DFT results

Q: What does DFT-PBEsol give for Y3RuZn2 (P4/mmm)?
A: The volume of the conventional unit cell is 125.2 Å³ and the number of atoms in the cell is 6.